DFT results

[r2SCAN+rVV10 with HSE06 band edges] P4mm PbTiO3(100) on I4/mmm Bi2O2Se(101): valence offset (film less substrate) = -0.34 eV